We ran r2SCAN meta-GGA on Al4La3Ge2 (C2/m) and found that its unit cell volume is 437.4 Å³, its number of formula units Z is 2 and its volume per atom is 24.30 Å³.

When In3PdBa3 (C2/m) is calculated with r2SCAN meta-GGA, the volume of the unit cell (28 atoms) is 989.8 Å³.